Calculations on Y2BiSbO8 in Cmmm with DFT (r2SCAN) yield a formation energy relative to the convex hull of 83 meV per atom, a cohesive energy of 5.32 eV atom⁻¹, a density of 6.37 g cm⁻³ and a formation energy with SOC of -2.296 eV atom⁻¹.
Calculations on beryllium-site vanadium in ordered BeTe0.75Se0.25 in P-4m2 (site 2g at 0 0.5 0.61) with hybrid DFT (HSE06) yield a (+/0) thermodynamic transition level above the valence band edge of 0.38 eV, a (+/0) thermodynamic transition level below the conduction band edge of 2.25 eV, a (0/-) thermodynamic transition level above the valence band edge of 2.42 eV and a (0/-) thermodynamic transition level below the conduction band edge of 0.20 eV.
With r2SCAN+rVV10, we obtain for Hf3Li4S8 in R-3m an E_f of -1.68 eV atom⁻¹.
With DFT (r2SCAN), we obtain for AlSrBa2Si2 in Ibam a log-log slope of magnetic moment versus volume of 0.93 and a bulk modulus B of 27.1 GPa.
With r2SCAN+rVV10, we obtain for an InAg2Te3(110) slab in Cc a surface energy γ of 0.38 J/m2.
With r2SCAN+rVV10 with HSE06 band edges, we obtain for GaTe/MoSTe bilayer (remark: this method failed a lab check: barrier for holes) a valence band discontinuity ΔEv (positive if higher in MoSTe) of 0.853 eV.
With DFT (r2SCAN), we obtain for VTi5C5 in C2/m a compression modulus of 236 GPa.
With r2SCAN+rVV10, we obtain for Sc2TeSe2 in Immm a shear elastic modulus of 32 GPa and an elastic modulus (E) of 79 GPa.
With DFT (r2SCAN), we obtain for Zn4PtPd3 in Pmmm a Drude plasma energy ħΩ_p of 6.82 eV, an rms electron group velocity at EF of 9.50 ×10⁵ m/s, a ρλ of 10.6 ×10⁻¹⁶ Ω m², an ωp,min of 5.98 eV, a maximum plasma energy ħω_p of 7.36 eV and a resistivity × MFP along the best axis of 8.73 ×10⁻¹⁶ Ω m².
With DFT (r2SCAN), we obtain for InAu5K3 in Imma an electron occupation of the 5p subshell per indium atom of 2.4 and a normalized first moment of the occupied In 5p projected density of states about EF of -1.99 eV.
With r2SCAN+rVV10, we obtain for CdCaBaP2 in Cmc2_1 an effective mass of holes in the c direction of 0.48 m0, a hole mass along the a-axis of 0.48 m0 and a m*h,b of 0.92 m0.
Calculations on HfAu4Zn3 in P4/mmm with DFT (r2SCAN) yield an electron occupation of the 5d subshell per hafnium atom of 3.4, a normalized first moment of the occupied Hf 5d projected density of states about EF of -3.16 eV, an electron occupation of the 5d subshell per gold atom of 9.7, a normalized first moment of the occupied Au 5d projected density of states about EF of -5.22 eV, an electron occupation of the 3d subshell per zinc atom of 10 and a normalized first moment of the occupied Zn 3d projected density of states about EF of -7.80 eV.